[HSE06] Li2HgSnS2Te2 in No. 1 (remark: doubtful: it includes the strain energy of another functional's geometry): energy relative to the Fmm2 order = 41.40 meV/atom